Simulation summary

* Ta₄NbB₆ in Cmmm: r2SCAN unit cell volume 234.7 Å³, number of formula units Z 2
* Ce₃MnBi₅ in P6₃/mcm: PBE volume of the unit cell (18 atoms) 518.4 Å³
* Sr₂OsTaO₆ in C2/m: r2SCAN unit-cell volume (20 atoms) 253.2 Å³
* K3Pt6AuB2 in R-3m: r2SCAN unit cell volume (hexagonal axes) 634.3 Å³, number of atoms in the cell 36
* Y₇ThN₈ in P4₃32: r2SCAN conventional cell volume 961.9 Å³, number of formula units Z 4
* Cd₂Zn₄S₅Te in P3: PBEsol cell volume V (12 atoms) 266.7 Å³
* Lu₅CuSe₆S₂ in R3m: r2SCAN unit cell volume (hexagonal axes, Z = 3) 1087 Å³
* PdSb₂ in Pnnm: r2SCAN cell volume (6 atoms) 143.6 Å³
* white tin (Sn): GFN1-xTB (tight binding) volume of the unit cell (4 atoms) 88.91 Å³, volume per atom 22.23 Å³
* BaMnO3 in P-3m1: r2SCAN (remark: not the ground state) cell volume (Z = 5) 313.1 Å³
* TaV3Mo8 in Cmmm: r2SCAN unit cell volume 364.6 Å³, number of atoms in the cell 24, volume per atom 15.19 Å³
* Cu4Zn2AlGa3 in Pmm2: PBEsol cell volume V 143.2 Å³, number of atoms in the cell 10